MgTi4InN2 (No. 187)
functional: PBEsol+DMFT
γ: 14.296 mJ/(mol K²)

LaLuCu2O5 (No. 8)
functional: PBEsol+DMFT
γ: 12.357 mJ/(mol K²)

CoPdAs6 (No. 12), (110) surface plane, 8.9 Å thick film
functional: PBEsol+DMFT
γ: 5.272 mJ/(mol K²)

V3Ru2Fe (P4/mmm), at 12 GPa
functional: PBEsol+DMFT
γ: 33.432 mJ/(mol K²)

ScTiCu4Al2 (No. 141), (110) surface plane, 6.4 Å thick film
functional: PBEsol+DMFT
γ: 12.336 mJ/(mol K²)

Co3Ir4 (I4/mmm)
functional: PBEsol+DMFT
γ: 49.630 mJ/(mol K²)

VPdAg (No. 15)
functional: PBEsol+DMFT
γ: 10.719 mJ/(mol K²)

Mn2MoN (No. 187)
functional: PBEsol+DMFT
γ: 18.288 mJ/(mol K²)

Zr2CrPt (No. 65)
functional: PBEsol+DMFT
γ: 13.544 mJ/(mol K²)

TiFe4In (No. 216), ε_biax = +2.4% in the (111) plane
functional: PBEsol+DMFT
γ: 72.96 mJ/(mol K²)

HfZrTi2Ni2Ru2 (No. 115)
functional: PBEsol+DMFT
γ: 22.960 mJ/(mol K²)

HfZrV2Se8 (No. 12), 2D slab, N = 2 layers
functional: PBEsol+DMFT
γ: 57.83 mJ/(mol K²)

Zr2NbMn2 (Immm)
functional: PBEsol+DMFT
γ: 9.865 mJ/(mol K²)

ScRh2Si2 (No. 139)
functional: PBEsol+DMFT
γ: 5.385 mJ/(mol K²)

Zr6IrCo (I4/mmm)
functional: PBEsol+DMFT
γ: 46.088 mJ/(mol K²)

Cu2PtNiAl4 (No. 123)
functional: PBEsol+DMFT
γ: 4.352 mJ/(mol K²)

CoPtAl2 (No. 4), +1.5% strain along [100], no Poisson relaxation
functional: PBEsol+DMFT
γ: 12.644 mJ/(mol K²)

VCo3S4 (No. 215)
functional: PBEsol+DMFT
γ: 14.336 mJ/(mol K²)

Ti3CoRh2 (No. 123)
functional: PBEsol+DMFT
γ: 24.012 mJ/(mol K²)

ScCr2Si2 (No. 139)
functional: PBEsol+DMFT
remark: not the ground state
γ: 26.510 mJ/(mol K²)

La2Ni4P3 (No. 119), (100) surface plane, 3.9 Å thick film
functional: PBEsol+DMFT
γ: 31.563 mJ/(mol K²)

WRh2Cu (Fmmm)
functional: PBEsol+DMFT
γ: 4.348 mJ/(mol K²)

NbAlCo4 (No. 216)
functional: PBEsol+DMFT
γ: 25.446 mJ/(mol K²)

Mo3W3Si2 (R32)
functional: PBEsol+DMFT
γ: 8.936 mJ/(mol K²)